Computed values

crystal & symmetry & method & unit cell volume [Å³] & number of formula units Z & volume per atom [Å³] \\
\hline
CaYLi2Sn2 & P-3m1 & HSE06 & 146.2 & 1 & 24.37 \\